Computed values

DFT-r2SCAN gives silicon dioxide (C222, No. 21) (remark: signs depend on the cell's orientation) a second-order nonlinear coefficient d14 of -0.03 pm/V.
DFT-r2SCAN gives Sr3RuO6 (P21/c, No. 14) (remark: the magnetic order is undecided) a largest atomic magnetic moment of 1.09 Bohr magnetons, a spontaneous magnetization of 0.16 T, a magnitude of the spin polarization at the Fermi level of 100 % and an energy of the lowest non-ferromagnetic order relative to the ferromagnetic state of 0.0 meV per magnetic atom.